Simulation summary

formula & space group & theory & result \\
\hline
AtAu & F-43m, #216 & LDA+SOC & unit cell volume 275.5 Å³; number of formula units Z 4 \\
Mg2Zn2S3Se & Amm2 & optB88-vdW & volume of the unit cell 366.4 Å³; number of formula units Z 2 \\
As$_{3}$Au$_{5}$Ge$_{2}$ & I4/mmm, #139 & r2SCAN+rVV10 & cell volume (20 atoms) 382.8 Å³; volume per atom 19.14 Å³ \\
Ag$_{3}$F$_{6}$Rh & Fmmm, #69 & r²SCAN & unit cell volume 603.2 Å³; number of formula units Z 4 \\
Cu$_{9}$NiPt$_{2}$ & P4/mmm, #123 & PBEsol & volume of the unit cell (Z = 1) 142.6 Å³ \\
L10 MnPd & P4/mmm & r²SCAN & cell volume V 29.38 Å³; number of atoms in the cell 2 \\
CsIKNO$_{8}$ & I-4m2, #119 & SevenNet-0 (machine-learned potential) & volume of the conventional unit cell 455.2 Å³; number of formula units Z 2 \\
dipotassium triselenide & Cmc2$_{1}$, #36 & r2SCAN+rVV10 & cell volume V (20 atoms) 597.2 Å³ \\
Ni7O8 & P4/mmm & r2SCAN+U & cell volume V 141.9 Å³; number of formula units Z 1; volume per atom 9.460 Å³ \\
fct iron platinum & - & EAM (force field) & volume of the unit cell 25.69 Å³; number of atoms in the cell 2 \\
Sc$_{3}$Sn$_{7}$ & Cmmm, #65 & r²SCAN & conventional cell volume (Z = 2) 478.8 Å³ \\
Ta2NbGe3Si3 & C2 & PBEsol & volume of the conventional unit cell (Z = 2) 271.4 Å³; volume per atom 15.08 Å³ \\
CdCsNaO$_{2}$ & Pnma, #62 & r²SCAN & unit-cell volume 367.4 Å³; number of atoms in the cell 20 \\
BaCaNb2O6 & P4/mmm & r²SCAN & unit cell volume 132.7 Å³; number of atoms in the cell 10; volume per atom 13.27 Å³ \\
Li2AgI3 & Cmc21 & r2SCAN+rVV10 & conventional cell volume 790.1 Å³; number of atoms in the cell 24 \\
GaSbAs2 & P-4m2 & PBEsol & unit-cell volume (4 atoms) 109.6 Å³ \\